## CdZnS2 (space group P-4m2)
PET-OMAD-S (machine-learned potential) results
unit cell volume: 174.7 Å³
number of atoms in the cell: 8
volume per atom: 21.84 Å³

## β-beryllium monoxide
PET-OMat-S+D3(BJ) (machine-learned potential) results
unit cell volume (Z = 4): 57.30 Å³
volume per atom: 7.162 Å³

## GeBi₂Se₂Te₂ (space group #44)
GGA-PBEsol results
unit cell volume: 433.6 Å³
number of formula units Z: 2

## ZnCdGaSc₃O₈ (space group #160)
r2SCAN+D3(BJ) results
unit cell volume (hexagonal axes): 501.8 Å³
number of formula units Z: 3

## FeSbO2F2 (space group C2/c)
r2SCAN+U results
unit cell volume: 318.2 Å³
number of formula units Z: 4

## Sc₄YN₅ (space group #139)
GGA-PBEsol results
unit cell volume (Z = 2): 237.5 Å³

## Cs₃AlP₂ (space group #72)
r2SCAN+rVV10 results
unit cell volume: 832.8 Å³
number of atoms in the cell: 24

## Li₂CaSe₂ (space group #164)
r2SCAN+rVV10 results
unit cell volume: 104.8 Å³
number of formula units Z: 1

## Hg₄SSe₃ (space group #6)
Stillinger-Weber (force field) results
unit cell volume: 218.7 Å³
number of formula units Z: 1

## Co₂MnO₆ (space group #12)
r²SCAN results
unit cell volume (18 atoms): 166.0 Å³

## SrPbOSe2 (space group Pnma)
r2SCAN+rVV10 results
unit cell volume: 478.4 Å³
number of atoms in the cell: 20

## ordered Hg₀.₅Zn₀.₅Te (space group #156)
DFT-LDA results
unit cell volume: 119.4 Å³
number of atoms in the cell: 4
volume per atom: 29.85 Å³

## Pb₂TeS (space group #166)
GGA-PBE results
unit cell volume (hexagonal axes): 372.1 Å³
number of formula units Z: 3

## NbW (space group Pm-3m)
rVV10 results
unit cell volume: 34.76 Å³
number of atoms in the cell: 2

## Sc₄ZrCd₅ (space group #123)
GGA-PBEsol results
unit cell volume (Z = 1): 210.8 Å³
volume per atom: 21.08 Å³

## Rb₂NaI₃ (space group #71)
r2SCAN+rVV10 results
unit cell volume (Z = 2): 519.1 Å³
volume per atom: 43.26 Å³

## Rh₄Ni (space group #87)
HSE results
unit cell volume (Z = 2): 129.5 Å³

## CdHgZn2Te4 (space group I-4)
Stillinger-Weber (force field) results
unit cell volume (16 atoms): 495.9 Å³

## PbGa₂O₄ (space group #9)
GGA-PBEsol results
unit cell volume: 421.4 Å³
number of atoms in the cell: 28

## Ga₄NPAs₂ (space group #121)
r²SCAN results
unit cell volume: 602.7 Å³
number of formula units Z: 4
volume per atom: 18.83 Å³

## fluorite-type lutetium dihydride (space group #225)
GGA-PBEsol results
unit cell volume: 121.9 Å³
number of atoms in the cell: 12

## Cd₃SeTe₂ (space group #156)
r²SCAN results
unit cell volume (Z = 1): 198.3 Å³

## ZrRuTe (space group F-43m)
PET-OMat-S (machine-learned potential) results
unit cell volume (Z = 4): 252.2 Å³

## Ga₃AlPN₂As (space group #6)
GGA-PBEsol results
unit cell volume: 125.0 Å³
number of atoms in the cell: 8

## lanthanum aluminium oxide (space group #156)
MACE-MPA-0 (machine-learned potential) results
remark: doubtful: it relaxed to a cell whose proportions differ from the given one's by over 8%
unit cell volume (5 atoms): 69.20 Å³

## Cd2SnGeP3As (space group Pc)
MACE-MPA-0 (machine-learned potential) results
unit cell volume: 413.1 Å³
number of formula units Z: 2

## LiCu₂P₂ (space group #139)
PBE+D3(BJ) results
unit cell volume (Z = 2): 138.7 Å³
volume per atom: 13.87 Å³

## Ti₃S (space group #167)
HSE12s+SOC results
unit cell volume (hexagonal axes, Z = 6): 399.4 Å³

## Ti₂CoGa₃ (space group #123)
r2SCAN+rVV10 results
unit cell volume: 84.44 Å³
number of formula units Z: 1

## ordered Hg₂Se₀.₅S₀.₅Po (space group #82)
LAK results
unit cell volume: 566.1 Å³
number of atoms in the cell: 16
volume per atom: 35.38 Å³

## Pb₂TiNbO₆ (space group #123)
PW91 results
unit cell volume (Z = 1): 131.5 Å³
volume per atom: 13.15 Å³

## Sr₂PdH₄ (space group #139)
HSE results
unit cell volume: 211.5 Å³
number of formula units Z: 2